Task: estimate the r²SCAN result for tetragonal W$_{2}$Ru$_{4}$GaSb [P4/mmm] (along: 0 0 1).
Answer: ideal tensile strength along the c axis 37.0 GPa and elongation at peak tensile stress 40 %